Computed values

At the r²SCAN with spin–orbit coupling level, positive charge carriers (holes) in AgIn5Se8 (P-42m) (remark: The undoped crystal's own electrons and holes change the coefficient by 10 μV/K or more up to 10¹⁸ per cm³ at 600 K and up to 10¹⁹ at 900 K, and the second set's often at heavier doping and lower temperature too. Those values, of which some even have their sign reversed, hang on the gap, and on giving electrons and holes the same relaxation time. r2SCAN usually makes a gap too narrow. HSE06 gives these bands a gap of 1.18 eV) shows a Seebeck coefficient S at T = 300 K and doping concentration 1e+18 cm⁻³ of 686 uV/K, a Seebeck coefficient S at T = 300 K and doping concentration 1e+19 cm⁻³ of 487 uV/K, a Seebeck coefficient S at T = 300 K and doping concentration 1e+20 cm⁻³ of 289 uV/K and a Seebeck coefficient S at T = 300 K and doping concentration 1e+21 cm⁻³ of 98 uV/K.
At the DFT-HSE06 level, electrons in Ca2Bi2O5 (P-1) shows a Seebeck coefficient S at T = 300 K and doping concentration 1e+18 cm⁻³ of -634 uV/K, a Seebeck coefficient S at T = 300 K and doping concentration 1e+19 cm⁻³ of -435 uV/K, a Seebeck coefficient S at T = 300 K and doping concentration 1e+20 cm⁻³ of -238 uV/K and a Seebeck coefficient S at T = 300 K and doping concentration 1e+21 cm⁻³ of -35 uV/K.
According to HSE06 with spin–orbit coupling, holes in TaTc (Pm-3m) has a Seebeck coefficient S at T = 300 K and doping concentration 1e+18 cm⁻³ of 4 uV/K, a Seebeck coefficient S at T = 300 K and doping concentration 1e+19 cm⁻³ of 4 uV/K, a Seebeck coefficient S at T = 300 K and doping concentration 1e+20 cm⁻³ of 4 uV/K and a Seebeck coefficient S at T = 300 K and doping concentration 1e+21 cm⁻³ of 4 uV/K.
At the r²SCAN with spin–orbit coupling level, free carriers (electrons) in Mg3HfTi2N6 (C2/m) (remark: The undoped crystal's own electrons and holes change the coefficient by 10 μV/K or more up to 10¹⁸ per cm³ at 900 K, and the second set's often at heavier doping and lower temperature too. Those values hang on the gap, and on giving electrons and holes the same relaxation time. r2SCAN usually makes a gap too narrow. HSE06 gives these bands a gap of 1.49 eV) shows a Seebeck coefficient S at T = 300 K and doping concentration 1e+18 cm⁻³ of -513 uV/K, a Seebeck coefficient S at T = 300 K and doping concentration 1e+19 cm⁻³ of -319 uV/K, a Seebeck coefficient S at T = 300 K and doping concentration 1e+20 cm⁻³ of -145 uV/K and a Seebeck coefficient S at T = 300 K and doping concentration 1e+21 cm⁻³ of -40 uV/K.
At the HSE06 with spin–orbit coupling level, holes in Sc2Rh5GeB2 (P4/mbm) shows a Seebeck coefficient S at T = 300 K and doping concentration 1e+18 cm⁻³ of -11 uV/K, a Seebeck coefficient S at T = 300 K and doping concentration 1e+19 cm⁻³ of -11 uV/K, a Seebeck coefficient S at T = 300 K and doping concentration 1e+20 cm⁻³ of -11 uV/K and a Seebeck coefficient S at T = 300 K and doping concentration 1e+21 cm⁻³ of -13 uV/K.
According to r²SCAN with spin–orbit coupling, positive charge carriers (holes) in Zn8TeSe7 (F-43m) has a Seebeck coefficient S at T = 300 K and doping concentration 1e+18 cm⁻³ of 487 uV/K, a Seebeck coefficient S at T = 300 K and doping concentration 1e+19 cm⁻³ of 292 uV/K, a Seebeck coefficient S at T = 300 K and doping concentration 1e+20 cm⁻³ of 122 uV/K and a Seebeck coefficient S at T = 300 K and doping concentration 1e+21 cm⁻³ of 40 uV/K.
According to r²SCAN with spin–orbit coupling, free carriers (electrons) in KLi2As (Pmmn) has a Seebeck coefficient S at T = 300 K and doping concentration 1e+18 cm⁻³ of -330 uV/K, a Seebeck coefficient S at T = 300 K and doping concentration 1e+19 cm⁻³ of -150 uV/K and a Seebeck coefficient S at T = 300 K and doping concentration 1e+20 cm⁻³ of -44 uV/K.
At the r²SCAN with spin–orbit coupling level, free carriers (electrons) in NaDySe2 (R-3m) shows a Seebeck coefficient S at T = 300 K and doping concentration 1e+18 cm⁻³ of -526 uV/K, a Seebeck coefficient S at T = 300 K and doping concentration 1e+19 cm⁻³ of -330 uV/K, a Seebeck coefficient S at T = 300 K and doping concentration 1e+20 cm⁻³ of -149 uV/K and a Seebeck coefficient S at T = 300 K and doping concentration 1e+21 cm⁻³ of -41 uV/K.